At the r2SCAN+U level, NaCeTiO4 in P4/nmm shows a cell volume V (14 atoms) of 183.4 Å³.
At the r2SCAN meta-GGA level, YNiCu in Pmma shows a cell volume of 106.1 Å³, a number of atoms in the cell of 6 and a volume per atom of 17.68 Å³.
At the PET-OMAD-S (machine-learned potential) level, Cs2CdPbCl6 in No. 225 shows a volume of the conventional unit cell of 1263 Å³ and a number of atoms in the cell of 40.
At the PET-MAD-S 1.6 (machine-learned potential) level, tetragonal zirconium oxide shows a volume of the unit cell (Z = 2) of 67.85 Å³.
According to r2SCAN+rVV10, Sn2PtSe6 in No. 164 has a unit cell volume (Z = 1) of 222.1 Å³.
At the r2SCAN meta-GGA level, Ta2PtSiGe in No. 87 shows a cell volume V of 619.3 Å³, a number of formula units Z of 8 and a volume per atom of 15.48 Å³.
At the DFT (PBEsol) level, GeSn6C in No. 38 shows a unit cell volume of 446.3 Å³ and a number of formula units Z of 2.
At the r2SCAN+rVV10 level, Lu2SnO4 in No. 13 shows a volume of the unit cell (28 atoms) of 410.2 Å³ and a volume per atom of 14.65 Å³.
At the PET-MAD-S 1.6 (machine-learned potential) level, SrCuO2 in Cmcm shows a unit cell volume of 228.0 Å³, a number of atoms in the cell of 16 and a volume per atom of 14.25 Å³.
At the r2SCAN+rVV10 level, Li2CdCl4 in Pc shows a conventional cell volume (14 atoms) of 304.5 Å³ and a volume per atom of 21.75 Å³.
According to HSE06+D3, Ag2ZnGeTe4 in I-4 has a cell volume V (Z = 2) of 465.1 Å³.
According to r2SCAN+D3(BJ), YTiRu2 in No. 123 has a unit cell volume (4 atoms) of 66.32 Å³.